First-principles data

ZnCu2O4 (#227) | GW (G₀W₀@r2SCAN) | distance between the two spins' valence tops 0.56 eV | distance between the two spins' conduction bottoms 2.72 eV | quasiparticle weight at valence top 0.68 | quasiparticle weight at conduction bottom 0.67